Simulation summary

Within r2SCAN, CeRuSn in C2/m is found to have a unit cell volume (Z = 4) of 274.6 Å³.
BaSbAs in P3m1, No. 156 was studied in r2SCAN+D3(BJ), where its volume of the unit cell (3 atoms) equals 96.28 Å³.
BaSi2 in R-3m was studied in r2SCAN+rVV10, where its unit cell volume (hexagonal axes) equals 750.3 Å³ and its number of atoms in the cell equals 27.
Within r2SCAN, CaIrIn4 in Pmma is found to have a conventional cell volume of 278.2 Å³ and a number of formula units Z of 2.
C8H8ClNO6 in P-1, No. 2 was studied in PET-MAD-S 1.6+D3(BJ) (machine-learned potential), where its cell volume equals 476.7 Å³ and its number of formula units Z equals 2.
α-ZnMoO4 was studied in BLYP, where its cell volume V (Z = 6) equals 570.2 Å³.
Within r2SCAN, zinc-blende SiGe is found to have a conventional cell volume of 171.2 Å³, a number of formula units Z of 4 and a volume per atom of 21.41 Å³.
WMoS2Te2 in P3m1 was studied in optB88-vdW, where its cell volume V equals 133.6 Å³ and its number of formula units Z equals 1.